formula  space group  theory  result
TiN on Si(111)  -  r2SCAN  interfacial energy γ 2.05 J m-2
orthorhombic CsYZnTe₃  Cmcm, no. 63  r2SCAN with spin–orbit coupling  valence-band spin-splitting energy 0.00 meV; spin-splitting parameter α of the valence band 0.00 eV Å; conduction band spin-splitting energy 0.00 meV; spin-splitting coefficient α for conduction electrons 0.00 eV Å